Computed values

* cubic Laves phase LaAl2 in Fd-3m: r2SCAN net magnetic moment μ 0.00 μB/atom
* Ba2ZnUO6 in Fm-3m: r2SCAN net magnetic moment μ 0.00 μB/atom
* EuS(001) surface in Fm-3m, 11.4 Å film: LDA net magnetic moment μ 3.46 μB/atom
* PdCaSi in P21/c: r²SCAN+rVV10 net magnetic moment μ 0.00 μB/atom
* B4 MgS: r2SCAN net magnetic moment μ 0.00 μB/atom
* RbLiSiF6 in P-31c: r2SCAN net magnetic moment μ 0.00 μB/atom
* LaTlSe2 in R-3m: r2SCAN net magnetic moment μ 0.00 μB/atom
* BaReO3Cl3 in Cm: r²SCAN+rVV10 net magnetic moment μ 0.00 μB/atom